Q: What does r²SCAN give for Np2CmO6 in P-3m1?
A: The formation energy with spin-orbit coupling is -3.552 eV/atom and the states at Fermi level with spin-orbit coupling is 0.77 per eV per atom.